Calculated properties

Ca₂In₃Ge₂ [Cmmm, #65] / r²SCAN / E above hull: 81 meV per atom / E_coh: 3.16 eV per atom / electronic density of states at the Fermi level N(EF): 0.39 per eV per atom / γ_bare: 6.44 mJ/(mol K²) / density: 5.34 g/cm3
CoPtNi₂Al₄ (110) [P4mm, #99], 6.1 Å film / PBEsol+DMFT / electronic heat capacity coefficient: 15.152 mJ/(mol K²)